Calculated properties

Within r²SCAN+U, Ni4CoGeO8 (F-43m) is found to have a calculated density of 5.92 g/cc and a formation energy ΔEcp relative to the most competing phases of 12 meV/atom.
KYGeCl6 (P-31c) was studied in r²SCAN+rVV10, where its G equals 6.6 GPa, its E equals 17.8 GPa, its negative ratio of transverse to axial strain equals 0.34, its calculated density equals 2.56 g/cc, its bulk modulus B equals 16.2 GPa and its universal anisotropy index A^U equals 1.9.
CuPtTeO6 (C2/c, monoclinic) (T/K = 300) was studied in r2SCAN, where its lattice heat conductivity equals 11 W m-1 K-1, its kL (no isotope scattering) equals 11 W m-1 K-1, its κL at 100 nm grain size equals 6.8 W m-1 K-1, its phononic thermal diffusivity equals 4.0 mm²/s, its constant-volume heat capacity equals 2.68 MJ/(m³ K) and its Cv-weighted anharmonic phonon linewidth as % of frequency equals 0.90.
Within r²SCAN+rVV10 with HSE06 band edges, CuAlSe2(110) with an Al(110) overlayer (remark: this method failed a lab check: a barrier's change between two metals on one substrate) is found to have a barrier height ΦBn of 1.37 eV and a barrier height ΦBp of 0.941 eV.
Within r2SCAN, Hf4AuC2S (P-6m2) is found to have a magnetization of 0.034 T and a spin polarization at the Fermi level of 0.0 %.
CdAt2 (I-42d, tetragonal) was studied in rev-vdW-DF2, where its E_form equals -0.64 eV/atom.
CaHf15Ge16 (Cm, monoclinic) was studied in r2SCAN, where its atomic volume equals 18.4 Å^3/atom.
Within r²SCAN+rVV10, C9H8O2S (P21, monoclinic) is found to have a VB1–VB2 splitting of 0.15 eV.
beta-zinc diphosphide was studied in r2SCAN, where its K/μ equals 1.60, its longitudinal speed of sound equals 6.21 km/s, its transverse sound velocity equals 3.62 km/s, its average speed of sound equals 4.02 km/s, its Debye characteristic temperature equals 443 K and its κph,min equals 1.0 W m-1 K-1. Measurements on ZnP2 (P21/c) find a Debye temperature of 288 K (β, monoclinic).
Fe2Ga (P-3m1, trigonal) was studied in PBEsol+DMFT, where its largest screened d-shell local moment in the paramagnetic phase equals 1.740 μB and its largest instantaneous d-shell moment m_inst equals 2.284 μB.
NiAu3Zn6 (P21/m) was studied in r2SCAN, where its EFG tensor eigenvalue Vzz for Ni equals 0.78 ×10²¹ V/m², its (Vxx − Vyy)/Vzz at the Ni site equals 0.18, its absolute value of the nuclear quadrupole coupling constant of nickel equals 3.07 MHz and its highest-frequency Ni NQR line equals 1.55 MHz.
Within r²SCAN + SOC, conduction-band electrons in Ag2B2Se3S (C2, monoclinic) is found to have a maximum S²σ/τ at 300 K of 9.5 ×10¹⁰ W/(m K² s), a maximum S²σ/τ at 600 K of 31 ×10¹⁰ W/(m K² s) and a maximum S²σ/τ at 900 K of 53 ×10¹⁰ W/(m K² s).